DFT results

According to DFT (r2SCAN), RhMgTb in P$\bar{6}$2m has a volume of the conventional unit cell of 184.7 Å³ and a number of atoms in the cell of 9. At the DFT (LDA) level, InBN$_2$ in P$\bar{6}$m2 shows a volume of the conventional unit cell (Z = 1) of 54.61 Å³.